Formula; Space group; Method; Remark; Result
tetragonal TiTa5Pt2; P-4m2; MACE-MPA-0 (machine-learned potential); -; "volume of the conventional unit cell (Z = 1) 135.8 Å³; volume per atom 16.97 Å³"
AlHfBi; P4/nmm; vdW-DF2; -; "cell volume V 153.4 Å³; number of atoms in the cell 6; volume per atom 25.57 Å³"
trigonal PdSnGe; P3m1; r²SCAN; -; cell volume V (75 atoms) 1587 Å³
cubic MnFe3; Pm-3n; r²SCAN; -; unit-cell volume (Z = 2) 99.88 Å³
orthorhombic Al6P3As2Sb; Pmm2; GFN1-xTB (tight binding); -; "volume of the conventional unit cell 263.6 Å³; number of formula units Z 1"
orthorhombic InSe; Pnnm; GGA-PBEsol; doubtful: it relaxed to a cell whose proportions differ from the given one's by over 8%; conventional cell volume (8 atoms) 202.9 Å³
MgMn2Rh2P4; P21/m; r²SCAN+rVV10; -; "unit cell volume 256.7 Å³; number of formula units Z 2; volume per atom 14.26 Å³"
zinc-blende SiGe; -; GGA-PBE; -; "unit cell volume 176.8 Å³; number of formula units Z 4; volume per atom 22.10 Å³"
orthorhombic La2SiO4Te; Pbcm; r²SCAN; -; "volume of the conventional unit cell 539.8 Å³; number of formula units Z 4"
orthorhombic InGaSeTe; Ima2; r²SCAN; -; volume of the conventional unit cell (16 atoms) 465.6 Å³
Ca2Si2I; P63/mmc; r²SCAN+rVV10; -; "volume of the unit cell 249.7 Å³; number of atoms in the cell 10; volume per atom 24.97 Å³"
monoclinic RbTl2TaF8; P2/m; r²SCAN; -; "conventional cell volume 256.9 Å³; number of formula units Z 1"
monoclinic Bi2MgIrO6; P21/c; r²SCAN; -; "unit cell volume 250.4 Å³; number of formula units Z 2"
InAlS2; Cm; r²SCAN+rVV10; -; unit cell volume (16 atoms) 382.0 Å³
Ba2Sc2O5; I4122; r²SCAN; -; "cell volume V (36 atoms) 572.0 Å³; volume per atom 15.89 Å³"
monoclinic LaPt2Sb2; P21/m; r²SCAN; -; "conventional cell volume 230.2 Å³; number of atoms in the cell 10"
Ni4GeAs; P21/m; r²SCAN; -; "unit cell volume 145.4 Å³; number of atoms in the cell 12; volume per atom 12.12 Å³"
L12 CrPt3; Pm-3m; GGA-PBEsol; -; unit cell volume (4 atoms) 57.50 Å³
cubic CO2; Pa-3; r²SCAN+D3(BJ); -; "conventional cell volume 162.4 Å³; number of atoms in the cell 12; volume per atom 13.53 Å³"
Ga2AlBSb4; R3m; PET-MAD-S 1.6 (machine-learned potential); -; "volume of the unit cell (hexagonal axes) 628.8 Å³; number of formula units Z 3"
triclinic BaIn2ZrSe6; P-1; r²SCAN; -; volume of the unit cell (Z = 4) 1239 Å³
tetragonal V3Al; P4/mmm; DFT-LDA; -; "volume of the conventional unit cell 52.26 Å³; number of atoms in the cell 4"
stephanite (Ag5SbS4); -; HSEsol; -; volume of the conventional unit cell (40 atoms) 818.8 Å³
monoclinic GeSi7; Pm; DFT-LDA; -; "unit-cell volume 160.9 Å³; number of atoms in the cell 8; volume per atom 20.11 Å³"
tetragonal Ta2O5; I4/mmm; MACE-MPA-0 (machine-learned potential); -; "cell volume V (14 atoms) 265.5 Å³; volume per atom 18.96 Å³"
half-Heusler NiMnSb; F-43m; r²SCAN; -; "cell volume 204.3 Å³; number of formula units Z 4"
tetragonal CsYHf2O6; P4/mmm; MACE-MPA-0 (machine-learned potential); -; "volume of the conventional unit cell 141.7 Å³; number of atoms in the cell 10"
rock-salt SrSe; Fm-3m; GGA-PBE; -; unit cell volume (Z = 4) 249.5 Å³
orthorhombic KC4; Immm; r²SCAN+rVV10; -; unit cell volume (20 atoms) 380.4 Å³
monoclinic ZrSSe; P2/m; PET-OMat-S+D3(BJ) (machine-learned potential); -; "unit cell volume 139.2 Å³; number of atoms in the cell 6"
rhombohedral BaCuAl2; R-3m; PET-OMat-S (machine-learned potential); -; "unit-cell volume (hexagonal axes) 299.5 Å³; number of formula units Z 3; volume per atom 24.96 Å³"
AlSbO4; P3121; DFT-LDA; -; "cell volume V 254.7 Å³; number of formula units Z 3"